First-principles data

MoW3 (Cmmm, no. 65) was studied in HISS, where its unit cell volume (8 atoms) equals 125.0 Å³ and its volume per atom equals 15.63 Å³.
Within MACE-MPA-0 (machine-learned potential), Al12AgNiRh2 (I4/mmm, no. 139) is found to have a unit cell volume of 492.6 Å³ and a number of atoms in the cell of 32.
YLi (Fd-3m, no. 227) was studied in DFT-r2SCAN, where its unit cell volume equals 421.1 Å³, its number of formula units Z equals 8 and its volume per atom equals 26.32 Å³.
Within revTPSS, Zn3PdSc4 (P4/mmm, no. 123) is found to have a unit cell volume (8 atoms) of 143.8 Å³.